First-principles data

At the PET-OMAD-S (machine-learned potential) level, NbHfCN (P6̄m2) shows a cell volume (Z = 1) of 53.05 Å³. According to r2SCAN meta-GGA, Sr₃TeS₂ (C2/m) has a volume of the conventional unit cell (24 atoms) of 739.7 Å³ and a volume per atom of 30.82 Å³. At the r2SCAN+rVV10 level, Nb₂Te₃SeI₄ (P1) shows a cell volume (Z = 1) of 328.8 Å³. At the r2SCAN+rVV10 level, SrN₂O₆ (Pa3̄) shows a unit-cell volume (36 atoms) of 456.5 Å³. At the PET-OMat-S (machine-learned potential) level, Ta4InAlC2 (P-6m2) shows a unit-cell volume (8 atoms) of 121.4 Å³ and a volume per atom of 15.17 Å³. According to r2SCAN meta-GGA, GdPdCd (P-62m) has a unit-cell volume of 197.8 Å³ and a number of formula units Z of 3. According to DFT (PBEsol), KRb3Ag4Se4 (I4mm) has a cell volume V of 639.1 Å³ and a number of formula units Z of 2. At the r2SCAN+rVV10 level, A15 AuNb₃ shows a volume of the unit cell (8 atoms) of 140.8 Å³. At the r2SCAN meta-GGA level, GaCoMn₂ (Imm2) shows a unit cell volume (8 atoms) of 105.2 Å³. At the DFT-LDA level, Ni₂Pt₃Ge₂Si₃ (Cmmm) shows a conventional cell volume of 284.7 Å³ and a number of formula units Z of 2. According to PET-OMat-S (machine-learned potential), BiAuNa₂ (Cmcm) has a cell volume V (16 atoms) of 442.1 Å³ and a volume per atom of 27.63 Å³. At the HSE06 hybrid DFT level, double perovskite MoCaBa₂O₆ shows a unit cell volume of 587.2 Å³ and a number of atoms in the cell of 40.